HSE06 with spin–orbit coupling gives electrons in Nb3Sb2Te5 (space group I-43m) a maximum PF/τ at room temperature of 10 ×10¹⁰ W/(m K² s), a maximum PF/τ at 600 K of 16 ×10¹⁰ W/(m K² s) and a maximum PF/τ at 900 K of 18 ×10¹⁰ W/(m K² s).

r2SCAN gives FeB-type SiTi a first moment of the normalized titanium partial phonon density of states of 250 cm^-1 and a first moment of the normalized silicon partial phonon density of states of 344 cm^-1.

r2SCAN+rVV10 gives rhombohedral Br8Cd3Zn (space group R-3m) an average net Bader charge per Cd atom of 1.08 e, an average net Bader charge per Zn atom of 1.09 e and an average net Bader charge per Br atom of -0.54 e.

r2SCAN gives orthorhombic Cu2GaHoO7Sr2 (space group Ima2) a shear elastic modulus of 64.5 GPa, a Young modulus of 165 GPa, a Poisson's ratio ν of 0.28, a ρ of 6.45 g/cm3, a bulk modulus of 122 GPa and a universal anisotropy factor A_U of 0.26.